## ZrSnSe3S (Pmn21, no. 31)
r2SCAN+rVV10 results
formation energy: -0.99 eV per atom

## GdS2 (P21/c, no. 14)
DFT-r2SCAN results
formation energy: -1.98 eV per atom

## HfTi3Rh2 (P4mm)
DFT-r2SCAN results
formation energy: -0.64 eV per atom

## CaLaMg17 (R3m)
DFT-r2SCAN results
formation energy: -0.06 eV per atom

## Pt5Cu (Cmmm, no. 65)
DFT-r2SCAN results
formation energy: -0.10 eV per atom

## K4ThSe4 (C2/m)
mBEEF results
remark: doubtful: it includes the strain energy of another functional's geometry
formation energy: -1.52 eV per atom

## Mg3Si9B36C (R3m, no. 160)
DFT-r2SCAN results
formation energy: -0.14 eV per atom

## NbNi2Zn (P4/mmm, no. 123)
DFT-HSE06 results
remark: doubtful: it includes the strain energy of another functional's geometry
formation energy: -0.19 eV per atom